Computed values

[r²SCAN] orthorhombic PdGe: unit cell volume = 129.1 Å³, number of atoms in the cell = 8
[r²SCAN] Ga₂Ag₃La (Cmmm): unit cell volume = 241.1 Å³, number of atoms in the cell = 12
[r2SCAN+rVV10] ZrLa₂N₂S₂ (I4/mmm): unit cell volume = 266.4 Å³, number of atoms in the cell = 14
[r2SCAN+D4] Si₃C₂S₂ (P-4m2): unit cell volume (7 atoms) = 101.6 Å³, volume per atom = 14.52 Å³
[PBEsol] BaSb (C2/m): unit cell volume (Z = 4) = 305.1 Å³
[r2SCAN+rVV10] BiAuCs (Imma): unit cell volume (Z = 4) = 435.1 Å³
[r²SCAN] TiHfC₂ (R-3m): unit cell volume (hexagonal axes) = 136.0 Å³, number of formula units Z = 3, volume per atom = 11.33 Å³
[r²SCAN] TaW (Imma): unit cell volume (Z = 4) = 134.7 Å³
[r²SCAN] V₂TiC₂ (C2/m): unit cell volume = 110.5 Å³, number of formula units Z = 2
[PBEsol] Ti₂SnBaO₆ (Amm2): unit cell volume = 253.5 Å³, number of formula units Z = 2
[PBE] Sn₆Cu₅Co (P-3m1): unit cell volume (12 atoms) = 226.8 Å³
[PBEsol] SrRhGe2Si (I4mm): unit cell volume = 190.4 Å³, number of formula units Z = 2
[PBEsol] perovskite MgKF₃: unit cell volume = 63.27 Å³, number of atoms in the cell = 5
[r²SCAN] AlGa₂B₂As₅ (Imm2): unit cell volume (20 atoms) = 376.9 Å³
[GFN1-xTB (tight binding)] PbGe2Si5 (I-42m): unit cell volume = 395.0 Å³, number of formula units Z = 2, volume per atom = 24.69 Å³
[r²SCAN] B2PSb (Pmc21): unit cell volume (8 atoms) = 116.7 Å³, volume per atom = 14.59 Å³
[r2SCAN+rVV10] RuBiF₇ (P1): unit cell volume (18 atoms) = 238.0 Å³, volume per atom = 13.22 Å³
[PBEsol] hP12-WB₂ (P6₃/mmc): unit cell volume (12 atoms) = 108.7 Å³
[r²SCAN] CaAlSi (P63/mmc): unit cell volume = 134.3 Å³, number of formula units Z = 2, volume per atom = 22.38 Å³
[PBEsol] SnCaCu₂Se₄ (I-42m): unit cell volume = 404.3 Å³, number of atoms in the cell = 16
[PET-OMat-S (machine-learned potential)] CuAgNiCo (Pmm2): unit cell volume = 51.47 Å³, number of formula units Z = 1, volume per atom = 12.87 Å³
[PBEsol] CdGe₃S₄ (R3m): unit cell volume (hexagonal axes, 24 atoms) = 470.1 Å³, volume per atom = 19.59 Å³
[PBE] Fe2AlO4 spinel (Fd-3m): unit cell volume = 581.8 Å³, number of atoms in the cell = 56
[TM] AlCa₃O (Pm-3m): unit cell volume = 111.9 Å³, number of atoms in the cell = 5, volume per atom = 22.37 Å³